Computed values

DFT-HSE06 gives BiBa2I in R-3m, no. 166 a unit-cell volume (hexagonal axes, Z = 3) of 568.6 Å³ and a volume per atom of 47.38 Å³.
DFT-PBEsol gives KTi2CP in P4mm a unit-cell volume (Z = 1) of 107.4 Å³.
r²SCAN+D3(BJ) predicts that ZrHfS4 in P-3m1, no. 164 has a unit-cell volume of 541.1 Å³ and a number of formula units Z of 4.
DFT-PBE predicts that WC-type molybdenum monocarbide has a unit-cell volume (Z = 1) of 20.84 Å³.